Computed values

| formula | space group | theory | result |
|---|---|---|---|
| ZrFeAl3 | Pnma | r2SCAN | mean Bader charge (Zr) 1.26 e; mean Bader charge (Fe) -3.75 e; mean Bader charge (Al) 0.83 e |
| Al12Cu7Y2 | P-3 | r2SCAN | mean Bader charge (Y) 1.67 e; mean Bader charge (Cu) -2.67 e; mean Bader charge (Al) 1.28 e |
| CuGa2NiSr2 | Ibam | r2SCAN | mean Bader charge (Sr) 1.26 e; mean Bader charge (Ni) -0.58 e; mean Bader charge (Cu) -0.46 e; mean Bader charge (Ga) -0.74 e |
| In2La12Ru3 | I4/mmm | r2SCAN | mean Bader charge (La) 0.79 e; mean Bader charge (Ru) -1.87 e; mean Bader charge (In) -1.81 e |
| PdSi3Y4 | Pmm2 | r2SCAN | mean Bader charge (Y) 1.58 e; mean Bader charge (Pd) -1.82 e; mean Bader charge (Si) -1.50 e |
| La3Rh2Y2 | C2/m | r2SCAN | mean Bader charge (La) 0.80 e; mean Bader charge (Y) 1.08 e; mean Bader charge (Rh) -2.28 e |
| fergusonite LaNbO4 | C2/c | r2SCAN | mean Bader charge (La) 2.25 e; mean Bader charge (Nb) 2.77 e; mean Bader charge (O) -1.25 e |
| Ca5Ag4 | C2/m | r2SCAN | mean Bader charge (Ca) 1.29 e; mean Bader charge (Ag) -1.62 e |
| Nb3Si2 | P4/mbm | r2SCAN | mean Bader charge (Nb) 0.76 e; mean Bader charge (Si) -1.15 e |
| C10H18AuClCuN4O4 | C222_1 | r2SCAN+rVV10 | mean Bader charge (Cl) 3.29 e |
| CaIn2Ga | I4/mmm | r2SCAN | mean Bader charge (Ca) 1.31 e; mean Bader charge (In) -0.36 e; mean Bader charge (Ga) -0.60 e |
| CuO6SbSn | P4_2nm | r2SCAN | mean Bader charge (Cu) 1.54 e; mean Bader charge (Sn) 2.63 e; mean Bader charge (Sb) 3.09 e; mean Bader charge (O) -1.21 e |